{"formula": "TiAsTe4", "sg": "#12", "xc": "r²SCAN+rVV10", "formation energy per atom [eV atom⁻¹]": -0.36}
{"formula": "RbAsSeO6", "sg": "#149", "xc": "DFT (r2SCAN)", "formation energy per atom [eV atom⁻¹]": -1.17}